Simulation summary

DFT-PBEsol run on ScTa2Ga4 [I4/mmm] finished: lowest optical phonon at the zone centre (negative if imaginary) = 80.07 cm⁻¹